Crystal; Space group; Theory; Result
Eu2Ge; Pnma; r²SCAN; "Drude plasma energy ħΩ_p 0.64 eV; Fermi-surface rms average of v_F 1.63 ×10⁵ m/s; interconnect figure of merit ρλ 216 ×10⁻¹⁶ Ω m²; lowest Drude plasma frequency 0.61 eV; maximum plasma frequency 0.70 eV; electrical resistivity times electron mean free path (ρ·λ) for transport along the best axis 204 ×10⁻¹⁶ Ω m²"
IrO3; R-3c; r²SCAN; heat of formation -0.61 eV per atom
SrLa4Au5; P4/mmm; r²SCAN; "absorption cross section per unit volume of a small sphere in water from 400 to 700 nm 36 μm²/μm³; absorption cross section per unit volume of a small sphere in water from 700 to 1350 nm 7.1 μm²/μm³"
kesterite silver zinc tin sulfide; -; HSE06 + SOC; intrinsic Seebeck coefficient at 900 K with DOS scattering -909 uV/K